Calculated properties

r2SCAN run on AlGe₂Nb₁₂Sb [Fm3̄] finished: volume = 17.5 Å³/atom